- Rb2NaIrCl6 (rubidium sodium iridium chloride) (space group Fm-3m, #225): DFT (LDA) (remark: doubtful) mean high-frequency relative permittivity 3.278, mean long-wavelength refractive index 1.811
- SrCa3O4 (space group P-43m): DFT-PBEsol mean high-frequency relative permittivity 3.379, mean long-wavelength refractive index 1.838, birefringence n∥ − n⊥ relative to the optic axis 0.000